First-principles data

- Rb₄H₄TeSSe₂ [No. 8], constrained to the Cs₄H₄TeSSe₂ lattice: r2SCAN+D3(BJ)-ATM+SOC calculated smallest direct gap 2.815 eV
- Na₄BaAs₂ [No. 166], biaxially strained by +3% in the (10-10) plane: HSE12 calculated smallest direct gap 1.198 eV
- Zn₂OSe [No. 129]: HSE03 calculated smallest direct gap 1.609 eV
- Ba₂GaNbO₆ [No. 139], constrained to the Sr₂GaNbO₆ lattice: DD-RSH-CAM+SOC calculated smallest direct gap 6.231 eV